{"formula": "TcH6F12", "sg": "R-3", "xc": "r²SCAN+rVV10", "energy above hull [meV/atom]": 18, "cohesive energy [eV/atom]": 3.49, "density [g/cm³]": 2.72}
{"formula": "mercury beryllium telluride HgBeTe2", "sg": "P-4m2, No. 115", "xc": "r²SCAN+rVV10", "energy above hull [meV/atom]": 52, "cohesive energy [eV/atom]": 2.67, "density [g/cm³]": 6.88, "formation energy with spin-orbit coupling [eV/atom]": -0.264}
{"formula": "PaSBr3", "sg": "C2/m, No. 12", "xc": "r²SCAN+rVV10", "energy above hull [meV/atom]": 39, "cohesive energy [eV/atom]": 4.46, "density [g/cm³]": 5.58, "formation energy with spin-orbit coupling [eV/atom]": -1.594}
{"formula": "Mg2SiO4", "sg": "Fddd", "experiment": "Mg2SiO4 (olivine, Pnma): density = 3.224 g/cm³", "xc": "DFT-r2SCAN", "energy above hull [meV/atom]": 96, "cohesive energy [eV/atom]": 5.76, "density [g/cm³]": 3.21}
{"formula": "zinc gallium aluminum selenide ZnGaAlSe4", "sg": "I-4, No. 82", "xc": "DFT-r2SCAN", "energy above hull [meV/atom]": 1, "cohesive energy [eV/atom]": 3.45, "density [g/cm³]": 4.68}
{"formula": "Cs2Rb2HgSb2", "sg": "R-3m", "xc": "r²SCAN+rVV10", "energy above hull [meV/atom]": 5, "cohesive energy [eV/atom]": 1.93, "density [g/cm³]": 4.09, "formation energy with spin-orbit coupling [eV/atom]": -0.575}
{"formula": "Na5OI2Br", "sg": "Immm, No. 71", "xc": "r²SCAN+rVV10", "energy above hull [meV/atom]": 51, "cohesive energy [eV/atom]": 2.92, "density [g/cm³]": 3.38, "formation energy with spin-orbit coupling [eV/atom]": -1.480}
{"formula": "cerium zirconium sulfide Ce2ZrS5", "sg": "Pnma, No. 62", "xc": "DFT-r2SCAN", "energy above hull [meV/atom]": 0.0, "cohesive energy [eV/atom]": 5.78, "density [g/cm³]": 5.08}
{"formula": "lithium strontium zirconium chloride Li2SrZrCl8", "sg": "P-1, No. 2", "xc": "r²SCAN+rVV10", "energy above hull [meV/atom]": 63, "cohesive energy [eV/atom]": 4.10, "density [g/cm³]": 2.54}
{"formula": "potassium chromium tin sulfide KCrSnS4", "sg": "Pm, No. 6", "experiment": "KCrSnS4 (trigonal): density = 3.06 g/cm³ (115 K, calculated from X-ray cell)", "xc": "DFT-r2SCAN", "energy above hull [meV/atom]": 17, "cohesive energy [eV/atom]": 3.78, "density [g/cm³]": 3.25, "formation energy with spin-orbit coupling [eV/atom]": -0.999}
{"formula": "C12H11ClN2O", "sg": "P21", "xc": "r²SCAN+rVV10", "energy above hull [meV/atom]": 252, "cohesive energy [eV/atom]": 4.99, "density [g/cm³]": 1.49}
{"formula": "CsCeGeS4", "sg": "P21/m, No. 11", "experiment": "CsCeGeS4 (orthorhombic): density = 3.954 g/cm³ (single crystal, X-ray density)", "xc": "r²SCAN+rVV10", "energy above hull [meV/atom]": 6, "cohesive energy [eV/atom]": 4.58, "density [g/cm³]": 4.00}
{"formula": "lanthanum chromium sulfide LaCrS3", "sg": "Pnma, No. 62", "experiment": "LaCrS3 (monoclinic, P21/c): density = 4.22 g/cm³ (single crystal, X-ray density)", "xc": "DFT-r2SCAN", "energy above hull [meV/atom]": 0.0, "cohesive energy [eV/atom]": 5.06, "density [g/cm³]": 4.81}
{"formula": "C10H8I3N2Sb", "sg": "P-1, No. 2", "xc": "r²SCAN+rVV10", "energy above hull [meV/atom]": 220, "cohesive energy [eV/atom]": 4.74, "density [g/cm³]": 3.03, "formation energy with spin-orbit coupling [eV/atom]": -0.047}
{"formula": "barium neptunium titanium oxide Ba3NpTi2O9", "sg": "P-3m1, No. 164", "xc": "DFT-r2SCAN", "energy above hull [meV/atom]": 19, "cohesive energy [eV/atom]": 6.43, "density [g/cm³]": 6.97, "formation energy with spin-orbit coupling [eV/atom]": -3.393}
{"formula": "indium chromium fluoride In2CrF5", "sg": "P-1, No. 2", "xc": "r²SCAN+U+rVV10", "energy above hull [meV/atom]": 15, "density [g/cm³]": 5.13}
{"formula": "Sr2BN2F", "sg": "Pnma", "experiment": "Sr2BN2F (orthorhombic): density = 3.933 g/cm³ (X-ray density)", "xc": "DFT-r2SCAN", "energy above hull [meV/atom]": 0.0, "cohesive energy [eV/atom]": 5.42, "density [g/cm³]": 3.94}
{"formula": "K3Cu2HP4O14", "sg": "P-1, No. 2", "xc": "r²SCAN+U", "energy above hull [meV/atom]": 0.0, "density [g/cm³]": 3.05}
{"formula": "lanthanum yttrium niobium oxide La7Y5Nb4O28", "sg": "Pm, No. 6", "xc": "DFT-r2SCAN", "energy above hull [meV/atom]": 0.0, "cohesive energy [eV/atom]": 7.10, "density [g/cm³]": 5.90}
{"formula": "BiAsSe3", "sg": "R3m, No. 160", "xc": "r²SCAN+rVV10", "energy above hull [meV/atom]": 53, "cohesive energy [eV/atom]": 2.98, "density [g/cm³]": 6.66, "formation energy with spin-orbit coupling [eV/atom]": -0.184}
{"formula": "palladium zirconium telluride PdZrTe2", "sg": "P3m1, No. 156", "xc": "r²SCAN+rVV10", "energy above hull [meV/atom]": 0.0, "cohesive energy [eV/atom]": 4.74, "density [g/cm³]": 6.71, "formation energy with spin-orbit coupling [eV/atom]": -0.877}
{"formula": "thallium molybdenum oxide TlMo3O8", "sg": "C2/m, No. 12", "xc": "r²SCAN+U", "energy above hull [meV/atom]": 12, "density [g/cm³]": 4.69, "formation energy with spin-orbit coupling [eV/atom]": -1.857}
{"formula": "K2Cu2GeBr6", "sg": "C2/m", "xc": "r²SCAN+rVV10", "energy above hull [meV/atom]": 71, "cohesive energy [eV/atom]": 3.05, "density [g/cm³]": 3.88}
{"formula": "MnPaSeS2", "sg": "P21/m, No. 11", "xc": "DFT-r2SCAN", "energy above hull [meV/atom]": 53, "cohesive energy [eV/atom]": 5.10, "density [g/cm³]": 6.47, "formation energy with spin-orbit coupling [eV/atom]": -1.491}